Computed values

When Pd4As3Se5 (space group R3, rhombohedral) is calculated with r2SCAN, the volume is 20 Å^3/atom. When YInW2N6 (space group P21/m, monoclinic) is calculated with r2SCAN, the volume is 14 Å^3/atom.